Computed values

Formula, Space group, System, Theory, Remark, Result
monoclinic GeSi2As3, C2/m, "missing silicon atom (VSi), site multiplicity 4, Wyckoff letter i, coordinates 0.26, 0, 0.71", r2SCAN+rVV10 with HSE06 band edges, further charges may be stable, transition level above valence band (0/-1) 0.53 eV; transition level below conduction band (0/-1) 0.72 eV; transition level above valence band (-1/-2) 0.83 eV; transition level below conduction band (-1/-2) 0.42 eV
monoclinic Tl3Ho2TmSe6, C2/m, -, r2SCAN+rVV10, -, electron density of states mass 2.4 m_e; effective density of conduction states at 300 K 9.5e+19 per cm³; distance to the next conduction band 0.03 eV; hole mass 0.28 m_e; hole density of states mass 0.31 m_e; effective density of valence states at 300 K 4.4e+18 per cm³
Ba2Ga3Bi2, C2/m, -, r2SCAN+rVV10, -, elastic constant (C11) 54.1 GPa; elastic constant (C12) 28.8 GPa; elastic constant (C13) 8.6 GPa; elastic constant (C22) 51.2 GPa; elastic constant (C23) 25.4 GPa; elastic constant (C33) 78.0 GPa
tetragonal NdTeCl, P4/nmm, -, r2SCAN+rVV10 shifted to the HSE06 gap, -, refractive index at 589 nm (across c) 3.22; refractive index at 589 nm (along c) 2.92
tetragonal Fe2TlS2, I4/mmm, -, LDA (VWN), -, density of states within about 0.2 eV of the Fermi level 0.336 states/eV per atom
trigonal CsAu3S2, P-3m1, -, hybrid DFT (HSE06), -, theoretical band gap 2.86 eV
K3SrMg2Cl9, P-3m1, -, hybrid DFT (HSE06), -, theoretical band gap 6.11 eV
Ag2BeBr4, I-42m, -, r2SCAN+rVV10 shifted to the HSE06 gap, -, refractive index at long wavelengths 1.89; electronic permittivity 3.56; refractive index at 589 nm 1.93; birefringence at long wavelengths 0.018; birefringence at 589 nm 0.020; Abbe number 27
rhombohedral K3Cu3As2, R-3m, -, DFT (r2SCAN), -, distance to the next valence band 0.00 eV
rhombohedral SrCaN, R3m, -, r2SCAN+rVV10, -, volume 26.3 Å³/atom
monoclinic RhGa6, C2/c, -, DFT (r2SCAN), -, permittivity at 633 nm (ε1) -11; permittivity at 633 nm (ε2) 36
trigonal NaHgRhF6, P-31c, -, DFT (r2SCAN), -, theoretical least direct gap 1.65 eV; theoretical band gap with spin-orbit coupling 1.53 eV
rhombohedral LaCuO3 (01-12)/monoclinic InGa3N4 (010) [wurtzite (11-20)], -, -, r2SCAN+rVV10, -, shortest distance across 1.86 Å; interface dipole 0.81 eV
SrFe2O5, Pm, -, r2SCAN+U, -, volume 12.2 Å³/atom
La2Pd5Ga, I4mm, -, DFT (r2SCAN), -, absorption of a small sphere in water (400 to 700 nm) 18 μm²/μm³; absorption of a small sphere in water (700 to 1350 nm) 5.7 μm²/μm³
Ti2N2S, P63/mmc, -, DFT (r2SCAN), -, states at the Fermi level 0.023 per eV per atom
monoclinic W2Mo2Co, Cm, "(0 1 0) surface plane, slab thickness = 6.3 Å", hybrid DFT (HSE06), -, density of states within about 0.2 eV of the Fermi level 0.572 states/eV per atom; spin polarisation near the Fermi level 3.03 %; largest spin moment on one atom 2.088 μB
BaTm2ZnO5, Pnma, -, r2SCAN0, 4f levels left out, theoretical least direct gap 5.86 eV
Ba23Sr6ZnO30, P1, -, PBE0, -, density 5.78 g/cm³; energy above competing phases 34 meV/atom
monoclinic niobium triselenide (10-1)/orthorhombic Pt3Ge2 (100), -, -, r2SCAN+rVV10, -, work of separation 1.10 J/m²; shortest distance across 2.52 Å; contact potential -0.28 eV
rhombohedral ZnSn(BO3)2, R-3, -, hybrid DFT (HSE06), -, volume 9.7 Å³/atom
hexagonal Zr2NiSiP, P63/mmc, -, DFT (r2SCAN), -, resistivity times mean free path along worst axis 16.9 ×10⁻¹⁶ Ω m²
yttrium monosilicide/SiGe (001) interface, -, -, DFT (r2SCAN), -, interface energy 0.82 J/m²
monoclinic PdTe5, P2/m, "(0 0 1) surface plane, top layer a half-occupied layer of Te, then Te and Te", r2SCAN+rVV10, -, work function 4.58 eV